compound & case & functional & remark & result \\
\hline
S incorporated on Ge or Si sites at the boundary between the Si$_{0.5}$Ge$_{0.5}$ layer and the underlying Si(001) & 1.69·10¹⁴ at./cm² & r2SCAN & the alloy is an ordered stand-in & energy relative to the main interface site (in place of Si, in the interior of Si) 0.03 eV; energy relative to the main interface site (in place of Si, in the sixth atomic layer of Si) 0.03 eV; energy relative to the main interface site (in place of Si, in the third atomic layer of Si) 0.03 eV; energy relative to the main interface site (in place of Si, in the first atomic layer of Si) 0.01 eV; energy relative to the main interface site (in place of Ge, in the first atomic layer of Si0.5Ge0.5) 0.03 eV; energy relative to the main interface site (in place of Ge, in the second atomic layer of Si0.5Ge0.5) 0.00 eV \\
Al_Si substitutional impurity at the IrSi(001)∥Si(111) interface & 1.3·10¹⁴ at./cm² & r2SCAN & another sort of site lies lower; the contact is strongly strained; an idealized interface; this method failed its lab check & energy relative to the main interface site (in place of Si, in the interior of Si) 1.48 eV; energy relative to the main interface site (in place of Si, in the sixth atomic layer of Si) 1.45 eV; energy relative to the main interface site (in place of Si, in the third atomic layer of Si) 1.32 eV; energy relative to the main interface site (in place of Si, in the first atomic layer of Si) 0.88 eV; energy relative to the main interface site (in place of Si, in the first atomic layer of IrSi) 0.21 eV; energy relative to the main interface site (in place of Ir, in the third atomic layer of IrSi) -0.11 eV \\
La in place of Ti at the interface of C54-TiSi2(111) on Si(001) & 1.12×10¹⁴ per cm² & r2SCAN & a lone dopant may differ; an idealized interface; this method failed its lab check & energy relative to the main interface site (in place of Ti, in the second atomic layer of C54-TiSi2) 0.00 eV; energy relative to the main interface site (in place of Si, in the interior of C54-TiSi2) 4.57 eV; energy relative to the main interface site (in place of Ti, in the interior of C54-TiSi2) 4.57 eV \\
S in place of Si at the interface of C54-TiSi2(010) on Si(001) & 1.35×10¹⁴ per cm² & r2SCAN & the contact is strongly strained; an idealized interface; this method failed its lab check & energy relative to the main interface site (in place of Si, in the interior of Si) 2.59 eV; energy relative to the main interface site (as an interstitial, in the interior of Si) 2.71 eV; energy relative to the main interface site (in place of Si, in the seventh atomic layer of Si) 2.54 eV; energy relative to the main interface site (in place of Si, in the third atomic layer of Si) 0.53 eV; energy relative to the main interface site (in place of Si, in the first atomic layer of Si) 0.00 eV; energy relative to the main interface site (in place of Si, in the second atomic layer of C54-TiSi2) 0.05 eV \\